First-principles data

MnGaIrO6 in C2/c
functional: r2SCAN+U
mean spins within spheres (Mn): 3.30 μB
mean spins within spheres (Ir): 0.90 μB